| Formula | Symmetry | Theory | Field gradient Vzz (N) [×10²¹ V/m²] | Field gradient's asymmetry (N) | Quadrupole coupling size (N) [MHz] | Highest NQR line (N) [MHz] | Field gradient Vzz (S) [×10²¹ V/m²] | Field gradient's asymmetry (S) |
|---|---|---|---|---|---|---|---|---|
| C<sub>12</sub>H<sub>16</sub>INO<sub>2</sub>S | P2<sub>1</sub>, monoclinic | r²SCAN+rVV10 | -10.9 | 0.12 | 5.38 | 4.19 | 3.50 | 0.01 |